First-principles data

Compound; Symmetry; Method; Remark; Calculated onset above band gap [eV]; Onset of direct absorption at 10 per μm [eV]; Direct absorption at 589 nm [per μm]; Efficiency of an ideal solar cell 0.5 μm thick by direct absorption [%]
Fe5Cr(PO4)6; R3; r2SCAN+U shifted to the HSE06 gap; -; 0.01; 2.52; 0.00; 6.3
C14H10FN3O; P-1; r2SCAN+rVV10 shifted to the HSE06 gap; -; 0.03; 2.53; 0.00; 12.2
Lu2CAt2; P-3m1; r2SCAN+rVV10 shifted to the HSE06 gap; -; 1.14; 1.77; 21; 6.0
K3NaSe4; Immm; r2SCAN+rVV10 shifted to the HSE06 gap; -; 0.93; 4.23; 0.51; 8.0
NaUS3; P21/m; r2SCAN+rVV10 shifted to the HSE06 gap; -; 0.39; 2.96; 0.00; 12.7
Rb2Mg2BiSb; P4mm; r2SCAN+rVV10 shifted to the HSE06 gap; -; 0.13; 2.47; 4.8; 27.5
LiIn2PaSe4; P2/m; r2SCAN+rVV10 shifted to the HSE06 gap; -; 0.81; 2.31; 5.4; 13.4
LiInAs; P-3m1; r2SCAN shifted to the HSE06 gap; -; 0.25; 2.03; 12; 9.9
Cs2MnSnTe4; Fddd; r2SCAN+rVV10 shifted to the HSE06 gap; -; 0.07; 2.15; 8.6; 27.1
GePTe; Pnna; r2SCAN+rVV10 shifted to the HSE06 gap; -; 0.29; 2.34; 3.3; 21.3
Er2TeSe2; Immm; r2SCAN+rVV10 shifted to the HSE06 gap; 4f levels left out; 0.56; 2.77; 0.00; 7.8
In3PTe3; Pmn2_1; r2SCAN+rVV10 shifted to the HSE06 gap; -; 0.77; 2.14; 9.2; 12.9
SrYCuTe3; Pnma; r2SCAN+rVV10 shifted to the HSE06 gap; -; 0.60; 2.90; 2.1; 17.8
Ca2ZnHfS5; Cmc2_1; r2SCAN shifted to the HSE06 gap; -; 0.50; 3.80; 0.0099; 11.1
Ga2V3O8; C2/c; r2SCAN+U shifted to the HSE06 gap; -; 0.16; 2.23; 4.6; 20.2
TlTaSe3; Pnma; r2SCAN shifted to the HSE06 gap with spin–orbit coupling; -; 0.08; 0.98; 11; 19.7